DFT results

We ran r2SCAN on orthorhombic MnCaOSe (Pnma) and found that its energy separation to the next valence band of the same spin is 0.00 eV.
When orthorhombic GaCu2SmSr2O7 (Ima2) is calculated with r2SCAN, the energy separation to the next valence band of the same spin is 0.00 eV.
When monoclinic Mn2Na3SbS6 (C2/m) is calculated with r2SCAN, the energy separation to the next valence band of the same spin is 0.09 eV.
When Mn3Pa2O8 (C2/m) is calculated with r²SCAN+U, the energy separation to the next valence band of the same spin is 0.01 eV.
We ran r²SCAN+rVV10 on monoclinic PaZn2Br8 (C2/m) and found that its energy separation to the next valence band of the same spin is 2.14 eV and its energy distance to the opposite-spin VBM is 2.15 eV.
We ran r2SCAN on Na2TcF6 (P-3m1) and found that its energy separation to the next valence band of the same spin is 0.00 eV.
We ran r2SCAN on triclinic HfFeRbS3 (P-1) and found that its energy separation to the next valence band of the same spin is 0.18 eV.
We ran r²SCAN+U on AcCrO4 (I41/amd) and found that its energy separation to the next valence band of the same spin is 2.18 eV.
When monoclinic C4H4CoN2O6V2 (C2/c) is calculated with r²SCAN+rVV10, the energy separation to the next valence band of the same spin is 0.06 eV.
We ran r²SCAN+U on tetragonal Ni3Nd4O8 (I4/mmm) and found that its energy separation to the next valence band of the same spin is 0.16 eV.
We ran r²SCAN+U on monoclinic Co2P3O10 (P2_1/m) and found that its energy separation to the next valence band of the same spin is 0.00 eV.
When monoclinic PuHgTl2Se4 (P2/m) is calculated with r²SCAN+rVV10, the energy separation to the next valence band of the same spin is 0.13 eV.
When monoclinic Al8FeMg3Si10O36 (C2) is calculated with r²SCAN+U, the energy separation to the next valence band of the same spin is 1.78 eV and the energy distance to the opposite-spin VBM is 1.37 eV.
We ran r²SCAN+U on trigonal FeK3As2O6 (P-3m1) and found that its energy separation to the next valence band of the same spin is 0.42 eV.
We ran r2SCAN on copper(II) molybdate-III (P-1) and found that its energy separation to the next valence band of the same spin is 0.14 eV.
When monoclinic Mo5UO16 is calculated with r²SCAN+U, the energy separation to the next valence band of the same spin is 0.10 eV.
When Tl2Mn(H2P2O7)2·2H2O (P-1) is calculated with r²SCAN+U, the energy separation to the next valence band of the same spin is 0.05 eV and the energy distance to the opposite-spin VBM is 1.52 eV.
We ran r²SCAN+U+rVV10 on Na2CdMnBr6 (R3) and found that its energy separation to the next valence band of the same spin is 0.12 eV.
We ran r²SCAN+U on YFe2CmO6 (Pmc21) and found that its energy separation to the next valence band of the same spin is 0.01 eV.
When rhombohedral PuNa3Br6 (R3) is calculated with r²SCAN+rVV10, the energy separation to the next valence band of the same spin is 0.21 eV and the energy distance to the opposite-spin VBM is 1.82 eV.
We ran r²SCAN+rVV10 on monoclinic IrRaCl6 (C2/c) and found that its energy separation to the next valence band of the same spin is 0.00 eV.
We ran r2SCAN on tetragonal BaZnCm2S5 (I4/mcm) and found that its energy separation to the next valence band of the same spin is 0.10 eV.